Simulation summary

Calculations on orthorhombic SiGe₂ [Pnnm, #58] with PBEsol (remark: without LO-TO splitting) yield a highest Γ-point phonon frequency of 324 1/cm.
Calculations on MgLi2SiSe4 [I-42m] with HSE06 (remark: without LO-TO splitting) yield a highest Γ-point phonon frequency of 453 1/cm.